DFT results

According to Boltzmann equation in r2SCAN, α-AlLi3H6 has a Wigner coherence term as a fraction of the total lattice thermal conductivity at 300 K (r2SCAN, Boltzmann transport) of 9.72 %, a κ_L anisotropy (max/min) at 300 K from the r²SCAN phonon BTE of 1.00, a minimum over directions of the r2SCAN lattice thermal conductivity (LTC) at 300 K of 6.90 W/(m K), an average frequency-normalised phonon linewidth at 300 K (Boltzmann transport, r2SCAN) of 5.44 % and a r2SCAN BTE lattice thermal conductivity at 300 K, averaged over x, y and z of 6.94 W/(m K).
At the r2SCAN+rVV10 level, monolayer Mg(OH)2 stacked on monolayer GaGeTe shows an E_bind of 12.3 meV Å⁻², a separation between the two sheets of 2.66 Å and an interfacial dipole shift of -0.139 eV.
According to DFT-PBEsol, Cu5Ni [P-6m2] has a ρ_0λ along c of 11.26 10⁻¹⁶ Ω m².
At the r2SCAN+SOC level, hole carriers in AuNaSe2 [P21/c] (remark: The undoped crystal's own electrons and holes change the coefficient by 10 μV/K or more up to 10¹⁹ per cm³ at 900 K, and the second set's often at heavier doping and lower temperature too. Those values hang on the gap, and on giving electrons and holes the same relaxation time. r2SCAN usually makes a gap too narrow. HSE06 gives these bands a gap of 1.56 eV) shows a peak thermoelectric power factor per relaxation time at 300 K of 12 ×10¹⁰ W/(m K² s), a peak thermoelectric power factor per relaxation time at 600 K of 21 ×10¹⁰ W/(m K² s) and a peak thermoelectric power factor per relaxation time at 900 K of 24 ×10¹⁰ W/(m K² s).
At the DFT-r2SCAN level, Sn2Ni2TiSc [R3m] shows an average imaginary part of the interband relative permittivity (800–2500 nm) of 8.6.
At the DFT-r2SCAN level, CeRhPb [P-62m] shows a modulus of the Ce atomic spin moment with SO coupling of 0.77 Bohr magnetons.
According to DFT-r2SCAN, GaNi7 [Fm-3m] has a mean atomic volume of 10.8 Å3/atom.
According to DFT-r2SCAN, PbNiLu [P-62m] has an average imaginary part of the interband relative permittivity (800–2500 nm) of 26.